DFT results

C₂Cl₄N₃P (Cmcm, orthorhombic) | HSE06+D3 | unit cell volume: 823.2 Å³ | number of formula units Z: 4 | volume per atom: 20.58 Å³
SrTe (R3m, rhombohedral) | rSCAN | conventional cell volume (hexagonal axes, 12 atoms): 457.8 Å³
Rb₁₀Cu₂Cd₃Sn₃Sb₂ (Cmcm, orthorhombic) | DFT-r2SCAN | unit cell volume: 3174 Å³ | number of formula units Z: 4 | volume per atom: 39.67 Å³
PbO (P4₂/mnm, tetragonal) | WC | conventional cell volume: 142.8 Å³ | number of formula units Z: 4
K2O (P42/mnm) | DFT-PBEsol | volume of the unit cell (Z = 2): 149.9 Å³
DyMo₆Se₈ (R-3, rhombohedral) | DFT-r2SCAN | unit cell volume (hexagonal axes): 924.3 Å³ | number of atoms in the cell: 45 | volume per atom: 20.54 Å³
VNb2 (I4/mmm) | HISS | cell volume V: 97.77 Å³ | number of atoms in the cell: 6
Cs₂TeI₃Cl₃ (Fmm2, orthorhombic) | DFT-PBEsol | conventional cell volume: 1385 Å³ | number of formula units Z: 4
Tl₄CdI₆ (P4/mnc, tetragonal) | r²SCAN+rVV10 | volume of the conventional unit cell: 804.1 Å³ | number of formula units Z: 2
Zr6MoBi2 (P-62m) | DFT-r2SCAN | unit cell volume: 205.7 Å³ | number of formula units Z: 1
NaCl-type InSe | DFT (LDA) | volume of the conventional unit cell (Z = 4): 190.3 Å³
SnPtS₄ (Pma2, orthorhombic) | DFT-r2SCAN | unit-cell volume (Z = 4): 529.9 Å³ | volume per atom: 22.08 Å³
Hf₂Pb₂C (R-3m, rhombohedral) | PET-MAD-S 1.6 (machine-learned potential) | unit cell volume (hexagonal axes): 323.0 Å³ | number of formula units Z: 3
CdZn₂S₃ (P31m, trigonal) | DFT-r2SCAN | volume of the conventional unit cell (12 atoms): 256.8 Å³
zinc blende BeTe | DFT-PBEsol | cell volume (Z = 4): 176.8 Å³
In₂Si₂O₇ (C2/m, monoclinic) | DFT-PBE | unit cell volume (22 atoms): 272.8 Å³